DFT results

Compound	Space group	Method	Result
B1 SrS	-	rSCAN	unit cell volume 219.9 Å³; number of atoms in the cell 8; volume per atom 27.48 Å³
Li₂BaO₂	#164	vdW-DF-cx	unit cell volume 70.38 Å³; number of formula units Z 1
Zr₆N₅O	#12	PBEsol	unit cell volume 283.5 Å³; number of atoms in the cell 24
Pt₃PdSi₂	#8	PBEsol	unit cell volume 182.4 Å³; number of atoms in the cell 12
Cu2GeTeS2	Cc	HSE06	unit cell volume (24 atoms) 507.4 Å³
CdSnN₂	#166	r2SCAN+rVV10	unit cell volume (hexagonal axes, Z = 3) 177.5 Å³
Zr2TiGe6	C222	HSEsol	unit cell volume (Z = 2) 302.3 Å³
Cu₄Br₃Cl	#215	PBEsol	unit cell volume 167.8 Å³; number of formula units Z 1
alpha-MoSi₂	-	PBE0	unit cell volume (Z = 2) 79.32 Å³; volume per atom 13.22 Å³
Cd₃Hg₂Se₂Te₃	#8	r²SCAN	unit cell volume (20 atoms) 656.8 Å³
ZrCrN₂	#123	LDA	unit cell volume (Z = 1) 41.12 Å³; volume per atom 10.28 Å³
FeIr₃	#139	r²SCAN	unit cell volume (8 atoms) 113.4 Å³
LaGeSb	#63	r2SCAN+rVV10	unit cell volume (12 atoms) 324.1 Å³; volume per atom 27.01 Å³
LaPdCuSn₂	#11	r²SCAN	unit cell volume (10 atoms) 221.2 Å³
CdHg₂In₃Sb₃O₃	#8	MACE-MPA-0 (machine-learned potential)	unit cell volume 723.4 Å³; number of formula units Z 2; volume per atom 30.14 Å³
epsilon-Cu₃Sn	#59	PBEsol	unit cell volume 111.1 Å³; number of atoms in the cell 8